Computed values

| Compound | Symmetry | Theory | Result |
|---|---|---|---|
| CsSrTiI6 | P1, No. 1 | r²SCAN+U+rVV10 | Sr quadrupolar coupling constant CQ (absolute value) 13.6 MHz; highest Sr NQR frequency 2.26 MHz; EFG Vzz (Ti) 7.86 ×10²¹ V/m²; Ti quadrupolar asymmetry parameter ηQ 0.05; Ti quadrupolar coupling constant CQ (absolute value) 46.9 MHz; highest Ti NQR frequency 10.1 MHz |
| LaPtCuGe2 | I-4m2, No. 119 | DFT (r2SCAN) | Cu quadrupolar coupling constant CQ (absolute value) 1.21 MHz; highest Cu NQR frequency 0.606 MHz; EFG Vzz (Ge) 6.82 ×10²¹ V/m²; Ge quadrupolar coupling constant CQ (absolute value) 32.3 MHz; highest Ge NQR frequency 5.38 MHz |
| Na3Ca2TaO6 | Fddd | DFT (r2SCAN) | Ta quadrupolar coupling constant CQ (absolute value) 286 MHz; highest Ta NQR frequency 58.0 MHz |
| MnCo2 | P-3m1, No. 164 | DFT (r2SCAN) | Co quadrupolar coupling constant CQ (absolute value) 15.5 MHz; highest Co NQR frequency 3.32 MHz |
| AgCrHfS4 | P2/m, No. 10 | DFT (r2SCAN) | Hf quadrupolar coupling constant CQ (absolute value) 263 MHz; highest Hf NQR frequency 54.7 MHz |
| Na2CeCu2S4 | C2/m, No. 12 | DFT (r2SCAN) | Cu quadrupolar coupling constant CQ (absolute value) 6.37 MHz; highest Cu NQR frequency 3.35 MHz |
| LiAcSbH | P3m1, No. 156 | DFT (r2SCAN) | H quadrupolar coupling constant CQ (absolute value) 0.0057 MHz; highest H NQR frequency 0.0043 MHz |
| ScMgZn | P-62m, No. 189 | DFT (r2SCAN) | Mg quadrupolar coupling constant CQ (absolute value) 2.94 MHz; highest Mg NQR frequency 0.836 MHz |
| LuHSe | P-6m2, No. 187 | DFT (r2SCAN) | H quadrupolar coupling constant CQ (absolute value) 0.036 MHz; highest H NQR frequency 0.027 MHz; EFG Vzz (Se) 5.37 ×10²¹ V/m²; Se quadrupolar asymmetry parameter ηQ 0.00 |
| NiZnAl4 | I41/amd, No. 141 | DFT (r2SCAN) | Zn quadrupolar coupling constant CQ (absolute value) 3.49 MHz; highest Zn NQR frequency 1.05 MHz; EFG Vzz (Al) -1.47 ×10²¹ V/m²; Al quadrupolar asymmetry parameter ηQ 0.84; Al quadrupolar coupling constant CQ (absolute value) 5.23 MHz; highest Al NQR frequency 1.42 MHz |
| Ba2PdCuP2 | P-6m2, No. 187 | DFT (r2SCAN) | Cu quadrupolar coupling constant CQ (absolute value) 54.9 MHz; highest Cu NQR frequency 27.4 MHz |
| Ti2Rh5As | Pbam | DFT (r2SCAN) | As quadrupolar coupling constant CQ (absolute value) 68.3 MHz; highest As NQR frequency 34.5 MHz |
| Sc2Co2Sn2C | C2/m, No. 12 | DFT (r2SCAN) | Co quadrupolar coupling constant CQ (absolute value) 18.9 MHz; highest Co NQR frequency 3.62 MHz; EFG Vzz (Sn) -14.2 ×10²¹ V/m²; Sn quadrupolar asymmetry parameter ηQ 0.12; EFG Vzz (C) -2.13 ×10²¹ V/m²; C quadrupolar asymmetry parameter ηQ 0.74 |
| RbLi6NpO6 | R-3m, No. 166 | r²SCAN+U | Li quadrupolar coupling constant CQ (absolute value) 0.220 MHz; highest Li NQR frequency 0.111 MHz; EFG Vzz (O) 1.14 ×10²¹ V/m²; O quadrupolar asymmetry parameter ηQ 0.42; O quadrupolar coupling constant CQ (absolute value) 0.704 MHz; highest O NQR frequency 0.205 MHz |
| HfNbAg2Ge4 | P4mm, No. 99 | DFT (r2SCAN) | Nb quadrupolar coupling constant CQ (absolute value) 16.5 MHz; highest Nb NQR frequency 2.76 MHz; EFG Vzz (Ag) 3.63 ×10²¹ V/m²; Ag quadrupolar asymmetry parameter ηQ 0.00 |
| Ba2InTiTe5 | Cmc21 | r²SCAN+rVV10 | Ti quadrupolar coupling constant CQ (absolute value) 37.8 MHz; highest Ti NQR frequency 8.09 MHz |
| barium magnesium niobate | P-3m1, No. 164 | DFT (r2SCAN) | Nb quadrupolar coupling constant CQ (absolute value) 7.04 MHz; highest Nb NQR frequency 1.17 MHz |
| Ca2AlF8 | C2/m, No. 12 | DFT (r2SCAN) | Al quadrupolar coupling constant CQ (absolute value) 5.98 MHz; highest Al NQR frequency 1.79 MHz |
| BaLuF5 | C2/c | DFT (r2SCAN) | Lu quadrupolar coupling constant CQ (absolute value) 981 MHz; highest Lu NQR frequency 197 MHz |
| TaMoRh6 | P4/mmm | DFT (r2SCAN) | Mo quadrupolar coupling constant CQ (absolute value) 0.391 MHz; highest Mo NQR frequency 0.117 MHz |
| Ba3Pd4Bi2Sb2 | P-3m1, No. 164 | r²SCAN+rVV10 | Sb quadrupolar coupling constant CQ (absolute value) 204 MHz; highest Sb NQR frequency 61.1 MHz |
| NaPdHg | Imma, No. 74 | DFT (r2SCAN) | Pd quadrupolar coupling constant CQ (absolute value) 131 MHz; highest Pd NQR frequency 38.7 MHz |
| CaZn5Al2 | Immm, No. 71 | DFT (r2SCAN) | Al quadrupolar coupling constant CQ (absolute value) 3.94 MHz; highest Al NQR frequency 1.10 MHz |
| CaNi2Ga2 | I4/mmm | DFT (r2SCAN) | Ni quadrupolar coupling constant CQ (absolute value) 8.30 MHz; highest Ni NQR frequency 4.15 MHz; EFG Vzz (Ga) 2.26 ×10²¹ V/m²; Ga quadrupolar asymmetry parameter ηQ 0.00; Ga quadrupolar coupling constant CQ (absolute value) 9.35 MHz; highest Ga NQR frequency 4.67 MHz |